Computed values

HfPt₂Au (I4/mmm) ((001) biaxial strain, ε = -1%) was studied in PET-MAD-S 1.6 (machine-learned potential), where its lowest optical phonon frequency at Γ (imaginary shown as negative) equals 105.2 1/cm.
Sn₄SeSTe₂ (Pm) was studied in optB88-vdW, where its m_h* (harmonic average over directions) equals 0.571 m_e and its energy of mixing ΔE_mix (reference states: Sn₂STe and Sn₂SeTe, both in space group Pmc21) equals 0.416 meV per atom.
Ca₃Ni₇C₂ (R3̄m) was studied in r2SCAN, where its real part ε_1 of the complex permittivity for 633 nm light equals -1.6 and its ε_2 at 633 nm equals 16.
NaScPuBr₆ (P3̄1c) was studied in r2SCAN+U, where its average Bader volume per Na atom equals 10.3 Å³, its average Bader volume per Sc atom equals 11.2 Å³, its average Bader volume per Pu atom equals 23.7 Å³ and its average Bader volume per Br atom equals 40.4 Å³.